Formula & Space group & Functional & Remark & Result \\
\hline
carbon dioxide & Pa$\bar{3}$ & SevenNet-l3i5+D3(BJ) (machine-learned potential) & - & cell volume 170.5 Å³; number of formula units Z 4 \\
SrNiO3 & Pnma & MACE-MPA-0 (machine-learned potential) & doubtful & unit cell volume 236.3 Å³; number of formula units Z 4 \\
La4RhAu2In & R-3m & DFT (PBEsol) & - & unit cell volume (hexagonal axes) 612.0 Å³; number of atoms in the cell 24 \\
cesium silver antimony chloride double perovskite & - & DFT-LDA & - & unit-cell volume (40 atoms) 1118 Å³ \\
ordered PbS$_{0.25}$Se$_{0.25}$Te$_{0.5}$ & C2 & PET-OMat-S (machine-learned potential) & - & volume of the conventional unit cell (32 atoms) 1039 Å³ \\
ZnBeTe$_{2}$ & I$\bar{4}$2d & HSE06+D3 & - & unit cell volume (16 atoms) 386.7 Å³ \\
Cu$_{2}$MnSiSe$_{4}$ & I$\bar{4}$2m & r2SCAN+rVV10 & - & unit cell volume (16 atoms) 341.8 Å³ \\
carbon diselenide & Cmce & r2SCAN+D3(BJ) & - & cell volume V 346.7 Å³; number of atoms in the cell 12; volume per atom 28.89 Å³ \\
YTi$_{2}$Mn$_{3}$ & P4/mmm & PET-OMat-S (machine-learned potential) & - & cell volume 95.13 Å³; number of formula units Z 1; volume per atom 15.85 Å³ \\
Ba2BeN2 & I4/mmm & DFT (PBEsol) & - & cell volume (Z = 2) 197.8 Å³ \\
Rh$_{2}$As & Fm$\bar{3}$m & r2SCAN meta-GGA & - & unit cell volume 184.7 Å³; number of formula units Z 4 \\
CoNiCu$_{2}$ & P3m1 & r2SCAN meta-GGA & - & conventional cell volume (Z = 1) 44.29 Å³ \\
SrPb$_{2}$Cd$_{2}$S$_{3}$F$_{4}$ & C2 & r2SCAN meta-GGA & - & conventional cell volume (Z = 2) 501.8 Å³ \\
Sc$_{2}$Al$_{6}$H & Imm2 & r2SCAN meta-GGA & - & cell volume (Z = 2) 278.3 Å³ \\
PbMgS$_{2}$ & P3m1 & DFT (PBEsol) & - & cell volume V 110.8 Å³; number of atoms in the cell 4; volume per atom 27.69 Å³ \\
NbPd & Pnma & r2SCAN meta-GGA & - & cell volume (8 atoms) 131.7 Å³; volume per atom 16.46 Å³ \\
BeAl$_{2}$S$_{4}$ & I$\bar{4}$2m & r2SCAN+rVV10 & - & cell volume (14 atoms) 265.6 Å³ \\
CdYCu$_{4}$ & F$\bar{4}$3m & MS-PBEl & - & volume of the unit cell 367.5 Å³; number of atoms in the cell 24 \\
YbAlB4 & Pbam & r2SCAN meta-GGA & - & unit cell volume (24 atoms) 237.6 Å³ \\
Hf$_{4}$ZrO$_{10}$ & C2/m & DFT (PBE) & - & conventional cell volume 326.2 Å³; number of formula units Z 2 \\
Zr2I5F & Amm2 & r2SCAN+D3(BJ) & - & cell volume V 602.4 Å³; number of formula units Z 2 \\
ScGa$_{5}$As & P4/mmm & r2SCAN meta-GGA & - & volume of the unit cell 129.2 Å³; number of formula units Z 1 \\
SrPdGa$_{11}$ & C2/m & r2SCAN meta-GGA & - & cell volume V 488.3 Å³; number of formula units Z 2 \\
half-Heusler yttrium platinum antimonide & - & revPBE+D3 & - & volume of the unit cell (12 atoms) 275.2 Å³ \\
Mg2LuAg & F-43m & rev-vdW-DF2 & - & conventional cell volume (16 atoms) 345.2 Å³ \\
zinc phosphorus trisulfide & C2/m & HSE06 hybrid DFT & - & unit cell volume 451.8 Å³; number of atoms in the cell 20 \\
ordered Mg$_{0.5}$Hg$_{0.25}$Zn$_{0.25}$Se & Pmm2 & DFT-LDA & - & cell volume (8 atoms) 199.0 Å³ \\
Ba$_{3}$NTe & Cmcm & r2SCAN meta-GGA & - & cell volume V 1450 Å³; number of atoms in the cell 40 \\
B2 PdCu & Pm-3m & DFT-LDA & - & unit-cell volume 25.27 Å³; number of formula units Z 1 \\
MoCo3B2 & P6/mmm & HSE12s & doubtful: a missing or small moment may come from starting with too little spin, or none & volume of the conventional unit cell 55.05 Å³; number of atoms in the cell 6 \\
Sr$_{3}$Ca$_{5}$Mn$_{5}$Ti$_{3}$O$_{24}$ & P1 & r2SCAN+U & - & unit-cell volume 437.2 Å³; number of atoms in the cell 40 \\
Ag$_{4}$GaAl$_{2}$ & P3m1 & r2SCAN meta-GGA & - & cell volume 116.7 Å³; number of formula units Z 1 \\